First-principles data

Compound & Symmetry & Theory & Result \\
\hline
Sc6As2Te3Se & C2/m & r²SCAN & incompressibility 77 GPa \\
cubic Na$_{16}$In$_{4}$GeTe$_{12}$ & I23 & HSE06, of the electrons alone, at long wavelengths & refractive index (RI) 2.415; birefringence 0.000 \\